{"compound": "Rb2MnIr3O12", "space_group": "R-3m", "method": "DFT-r2SCAN", "distance to the convex hull [meV/atom]": 33, "cohesive energy Ec [eV/atom]": 4.51, "electronic density of states at the Fermi level N(EF) [per eV per atom]": 0.46, "bare Sommerfeld coefficient [mJ/(mol K²)]": 19.6, "density [g/cm³]": 6.62, "E_form (SOC) [eV/atom]": -1.180}
{"compound": "Ti3Ge", "space_group": "I-4", "method": "PBEsol+DMFT at 600 K with a fixed double counting", "magnetic-ion share of the DMFT DOS at the gap edge where that share is smaller (0 if gapless or if a wide band sets the gap) [%]": 0.00, "electronic heat capacity coefficient by DMFT [mJ/(mol K²)]": 14.24}
{"compound": "MgPa8S17", "space_group": "C2/m, #12", "method": "DFT-r2SCAN", "distance to the convex hull [meV/atom]": 0.0, "cohesive energy Ec [eV/atom]": 5.87, "electronic density of states at the Fermi level N(EF) [per eV per atom]": 0.33, "bare Sommerfeld coefficient [mJ/(mol K²)]": 20.0, "density [g/cm³]": 6.81, "E_form (SOC) [eV/atom]": -1.911}
{"compound": "Co4Si3", "space_group": "Pnma, #62", "method": "PET-OMat, harmonic, on a structure that the potential relaxed and DFT didn't", "ω_upper/ω_lower of the lowest phonon gap (MLIP, 1 if none)": 1, "EZP (ML potential) [meV/atom]": 45.4, "vibrational entropy at 298 K from a machine-learning potential [J/(mol K)]": 172.2}
{"compound": "NiS2", "space_group": "Pnnm", "method": "PBEsol+DMFT", "Sommerfeld parameter γ [mJ/(mol K²)]": 10.983}
{"compound": "Fe3Rh13", "space_group": "Amm2", "method": "DFT-r2SCAN", "distance to the convex hull [meV/atom]": 32, "cohesive energy Ec [eV/atom]": 5.36, "electronic density of states at the Fermi level N(EF) [per eV per atom]": 1.03, "bare Sommerfeld coefficient [mJ/(mol K²)]": 39.0, "density [g/cm³]": 11.54}
{"compound": "Ta2Si", "space_group": "I4/mcm", "method": "DFT-r2SCAN", "distance to the convex hull [meV/atom]": 0.0, "cohesive energy Ec [eV/atom]": 7.47, "electronic density of states at the Fermi level N(EF) [per eV per atom]": 0.47, "bare Sommerfeld coefficient [mJ/(mol K²)]": 3.36, "density [g/cm³]": 13.49, "E_form (SOC) [eV/atom]": -0.632, "measured": "density 13.554 g/cm³ (X-ray), formation enthalpy -30 kcal/mol (298 K)"}
{"compound": "B4MgN2OSc4", "space_group": "P-3m1, #164", "method": "r2SCAN, harmonic", "ω_upper/ω_lower of the lowest phonon gap (r2SCAN, 1 if none)": 1, "zero-point energy EZP from r2SCAN phonons [meV/atom]": 80.0, "vibrational contribution to the entropy at 298 K using the r²SCAN functional [J/(mol K)]": 160}
{"compound": "Al2Pd3Y", "space_group": "P6/mmm, #191", "method": "PBEsol+DMFT", "Sommerfeld parameter γ [mJ/(mol K²)]": 8.262}
{"compound": "AgCoScZn", "space_group": "Imm2, #44", "method": "PBEsol+DMFT", "Sommerfeld parameter γ [mJ/(mol K²)]": 12.684}
{"compound": "LaPtAl4Ge2", "space_group": "R-3m", "method": "DFT-r2SCAN", "distance to the convex hull [meV/atom]": 0.0, "cohesive energy Ec [eV/atom]": 4.74, "electronic density of states at the Fermi level N(EF) [per eV per atom]": 0.18, "bare Sommerfeld coefficient [mJ/(mol K²)]": 3.52, "density [g/cm³]": 5.95, "E_form (SOC) [eV/atom]": -0.773}
{"compound": "AgAl3Ti", "space_group": "P3m1, #156", "system": "at 20 GPa", "method": "PBEsol+DMFT", "Sommerfeld parameter γ [mJ/(mol K²)]": 7.490}